{"compound": "CaBaAs2", "space_group": "P-6m2, hexagonal", "method": "HSE06", "unit cell volume [Å³]": 126.0, "number of formula units Z": 1, "volume per atom [Å³]": 31.50}
{"compound": "ZnCdO2", "space_group": "P-4m2, tetragonal", "method": "PBEsol", "unit cell volume [Å³]": 55.57, "number of formula units Z": 1}
{"compound": "AlCu2Rh", "space_group": "I4/mmm, tetragonal", "method": "WC", "unit-cell volume (8 atoms) [Å³]": 101.4, "volume per atom [Å³]": 12.68}
{"compound": "MoVP2", "space_group": "Pmc21, orthorhombic", "method": "PET-MAD-S 1.6 (machine-learned potential)", "unit cell volume (8 atoms) [Å³]": 111.1}